| formula | symmetry | method | result |
|---|---|---|---|
| RbGdSiSe4 | P21 | r²SCAN+rVV10 | electron occupation of the 4p subshell per selenium atom 4.7; occupied Se 4p band centre relative to the VBM -1.83 eV |
| tetragonal MgCo2IrC (magnesium cobalt iridium carbide) | P4/mmm, no. 123 | DFT-r2SCAN | electron occupation of the 3d subshell per cobalt atom 7.8; barycentre of the filled part of the Co 3d band referenced to the Fermi energy -2.38 eV; electron occupation of the 5d subshell per iridium atom 7.9; barycentre of the filled part of the Ir 5d band referenced to the Fermi energy -3.46 eV; electron occupation of the 2p subshell per carbon atom 3.5; barycentre of the filled part of the C 2p band referenced to the Fermi energy -6.13 eV |
| ScHf3Ir4 | Pmmm | DFT-r2SCAN | electron occupation of the 3d subshell per scandium atom 1.8; barycentre of the filled part of the Sc 3d band referenced to the Fermi energy -3.19 eV; electron occupation of the 5d subshell per hafnium atom 2.9; barycentre of the filled part of the Hf 5d band referenced to the Fermi energy -3.76 eV; electron occupation of the 5d subshell per iridium atom 8.0; barycentre of the filled part of the Ir 5d band referenced to the Fermi energy -3.66 eV |
| trigonal Ca3Au4Zn2Sn2 intermetallic | P-3m1, no. 164 | DFT-r2SCAN | electron occupation of the 5d subshell per gold atom 9.8; barycentre of the filled part of the Au 5d band referenced to the Fermi energy -4.93 eV; electron occupation of the 3d subshell per zinc atom 10; barycentre of the filled part of the Zn 3d band referenced to the Fermi energy -7.45 eV; electron occupation of the 5s subshell per tin atom 1.7; barycentre of the filled part of the Sn 5s band referenced to the Fermi energy -7.30 eV |
| trigonal CaAgAlF6 (calcium silver aluminum fluoride) | P-31c, no. 163 | DFT-r2SCAN | electron occupation of the 4d subshell per silver atom 10; occupied Ag 4d band centre relative to the VBM -0.62 eV; electron occupation of the 3p subshell per aluminum atom 0.5; occupied Al 3p band centre relative to the VBM -5.43 eV; electron occupation of the 2p subshell per fluorine atom 5.7; occupied F 2p band centre relative to the VBM -4.12 eV |
| rhombohedral Ti4Co8Ga3Ge (titanium cobalt gallium germanide) | R-3m, no. 166 | DFT-r2SCAN | electron occupation of the 3d subshell per titanium atom 3.0; barycentre of the filled part of the Ti 3d band referenced to the Fermi energy -2.50 eV; electron occupation of the 3d subshell per cobalt atom 7.9; barycentre of the filled part of the Co 3d band referenced to the Fermi energy -2.24 eV; electron occupation of the 4s subshell per gallium atom 1.2; barycentre of the filled part of the Ga 4s band referenced to the Fermi energy -7.76 eV |
| orthorhombic Ti3SiC | Pnma, no. 62 | DFT-r2SCAN | electron occupation of the 3d subshell per titanium atom 2.9; barycentre of the filled part of the Ti 3d band referenced to the Fermi energy -1.99 eV; electron occupation of the 3p subshell per silicon atom 3.2; barycentre of the filled part of the Si 3p band referenced to the Fermi energy -2.97 eV; electron occupation of the 2p subshell per carbon atom 3.4; barycentre of the filled part of the C 2p band referenced to the Fermi energy -3.42 eV |
| PbLuCuSe3 | Cmcm | DFT-r2SCAN | electron occupation of the 3d subshell per copper atom 9.7; occupied Cu 3d band centre relative to the VBM -1.97 eV; electron occupation of the 4p subshell per selenium atom 4.7; occupied Se 4p band centre relative to the VBM -2.88 eV |
| orthorhombic La3Zn2Al3 intermetallic | Cmcm, no. 63 | DFT-r2SCAN | electron occupation of the 5d subshell per lanthanum atom 2.3; barycentre of the filled part of the La 5d band referenced to the Fermi energy -1.85 eV; electron occupation of the 4f subshell per lanthanum atom 0.1; barycentre of the filled part of the La 4f band referenced to the Fermi energy -1.18 eV; electron occupation of the 3d subshell per zinc atom 9.9; barycentre of the filled part of the Zn 3d band referenced to the Fermi energy -7.28 eV |
| orthorhombic CsKZnH4 (cesium potassium zinc hydride) | Cmcm, no. 63 | DFT-r2SCAN | electron occupation of the 5p subshell per cesium atom 6.0; occupied Cs 5p band centre relative to the VBM -7.60 eV; electron occupation of the 3p subshell per potassium atom 6.0; occupied K 3p band centre relative to the VBM -13.27 eV; electron occupation of the 3d subshell per zinc atom 10; occupied Zn 3d band centre relative to the VBM -4.92 eV |
| orthorhombic La2YAg intermetallic | Imm2, no. 44 | DFT-r2SCAN | electron occupation of the 4d subshell per silver atom 9.7; barycentre of the filled part of the Ag 4d band referenced to the Fermi energy -4.98 eV |
| orthorhombic PrNiC2 (praseodymium nickel carbide) | Amm2, no. 38 | DFT-r2SCAN | electron occupation of the 5d subshell per praseodymium atom 2.1; barycentre of the filled part of the Pr 5d band referenced to the Fermi energy -3.46 eV; electron occupation of the 3d subshell per nickel atom 8.7; barycentre of the filled part of the Ni 3d band referenced to the Fermi energy -2.59 eV; electron occupation of the 2p subshell per carbon atom 3.2; barycentre of the filled part of the C 2p band referenced to the Fermi energy -5.31 eV |
| monoclinic BiAl2BO6 | C2/c, no. 15 | DFT-r2SCAN | electron occupation of the 6s subshell per bismuth atom 1.9; occupied Bi 6s band centre relative to the VBM -7.71 eV; electron occupation of the 6p subshell per bismuth atom 1.2; occupied Bi 6p band centre relative to the VBM -3.49 eV; electron occupation of the 3p subshell per aluminum atom 0.7; occupied Al 3p band centre relative to the VBM -3.87 eV |
| C15 RbBi2 | - | r²SCAN+rVV10 | electron occupation of the 4p subshell per rubidium atom 6.0; barycentre of the filled part of the Rb 4p band referenced to the Fermi energy -12.32 eV; electron occupation of the 6s subshell per bismuth atom 1.9; barycentre of the filled part of the Bi 6s band referenced to the Fermi energy -10.66 eV; electron occupation of the 6p subshell per bismuth atom 3.4; barycentre of the filled part of the Bi 6p band referenced to the Fermi energy -2.32 eV |
| YScCr2B8 | Pmc21 | DFT-r2SCAN | electron occupation of the 2p subshell per boron atom 2.5; barycentre of the filled part of the B 2p band referenced to the Fermi energy -4.56 eV |
| rhombohedral LaFe intermetallic | R-3m, no. 166 | r²SCAN+rVV10 | electron occupation of the 5d subshell per lanthanum atom 2.5; barycentre of the filled part of the La 5d band referenced to the Fermi energy -1.44 eV; electron occupation of the 4f subshell per lanthanum atom 0.2; barycentre of the filled part of the La 4f band referenced to the Fermi energy -1.07 eV; electron occupation of the 3d subshell per iron atom 6.7; barycentre of the filled part of the Fe 3d band referenced to the Fermi energy -2.14 eV |
| tetragonal Sc2PdGa2 intermetallic | P4/mbm, no. 127 | DFT-r2SCAN | electron occupation of the 4p subshell per gallium atom 2.5; barycentre of the filled part of the Ga 4p band referenced to the Fermi energy -2.38 eV |
| MnPd9Sn2 | P4/mmm | DFT-r2SCAN | electron occupation of the 3d subshell per manganese atom 5.4; barycentre of the filled part of the Mn 3d band referenced to the Fermi energy -2.88 eV; electron occupation of the 4d subshell per palladium atom 9.4; barycentre of the filled part of the Pd 4d band referenced to the Fermi energy -2.67 eV; electron occupation of the 5s subshell per tin atom 1.4; barycentre of the filled part of the Sn 5s band referenced to the Fermi energy -7.61 eV |
| monoclinic Mg2Cu2Ga3 intermetallic | C2/m, no. 12 | DFT-r2SCAN | electron occupation of the 3d subshell per copper atom 9.7; barycentre of the filled part of the Cu 3d band referenced to the Fermi energy -3.93 eV; electron occupation of the 4s subshell per gallium atom 1.3; barycentre of the filled part of the Ga 4s band referenced to the Fermi energy -6.81 eV; electron occupation of the 4p subshell per gallium atom 2.8; barycentre of the filled part of the Ga 4p band referenced to the Fermi energy -3.74 eV |
| orthorhombic Y3Ni2Ga9 intermetallic | Immm, no. 71 | DFT-r2SCAN | electron occupation of the 4p subshell per gallium atom 2.2; barycentre of the filled part of the Ga 4p band referenced to the Fermi energy -3.58 eV |
| KSn2VCl8 | P-1 | r²SCAN+U+rVV10 | electron occupation of the 3p subshell per potassium atom 6.0; occupied K 3p band centre relative to the VBM -12.48 eV; electron occupation of the 5s subshell per tin atom 1.9; occupied Sn 5s band centre relative to the VBM -4.58 eV; electron occupation of the 5p subshell per tin atom 1.4; electron occupation of the 3d subshell per vanadium atom 3.4 |
| monoclinic Ca2Cu intermetallic | C2/m, no. 12 | DFT-r2SCAN | electron occupation of the 3d subshell per copper atom 9.9; barycentre of the filled part of the Cu 3d band referenced to the Fermi energy -3.11 eV |
| monoclinic Li3CoMnO5 (lithium cobalt manganese oxide) | C2/m, no. 12 | r²SCAN+U | electron occupation of the 3d subshell per cobalt atom 7.2; occupied Co 3d band centre relative to the VBM -2.03 eV; electron occupation of the 3d subshell per manganese atom 4.8; occupied Mn 3d band centre relative to the VBM -4.06 eV; electron occupation of the 2p subshell per oxygen atom 5.1; occupied O 2p band centre relative to the VBM -3.00 eV |
| hexagonal CmHPo | P-6m2, no. 187 | DFT-r2SCAN | electron occupation of the 6p subshell per polonium atom 4.3; occupied Po 6p band centre relative to the VBM -1.83 eV |